- SrGa2Al2 (space group Imm2): PBE unit cell volume 221.5 Å³, number of atoms in the cell 10
- Y3As2P (space group Fddd): r2SCAN volume of the conventional unit cell (Z = 16) 2315 Å³
- KZrO3 (space group C2/m): PBEsol cell volume V 285.9 Å³, number of atoms in the cell 20
- Ca4NiO5 (space group C2/m): r2SCAN+U cell volume V (20 atoms) 255.0 Å³
- Na3AlP2 (space group C2/c): r2SCAN unit cell volume 531.7 Å³, number of formula units Z 4
- Nd2Cu(SO4)2(TeO3)2 (space group P-1): r2SCAN+U conventional cell volume 297.2 Å³, number of atoms in the cell 21
- HfCoSi2 (space group Pmma): PBE volume of the conventional unit cell (8 atoms) 119.8 Å³, volume per atom 14.97 Å³
- Cu2MoO4 (space group Fddd): r2SCAN+U unit cell volume (56 atoms) 802.5 Å³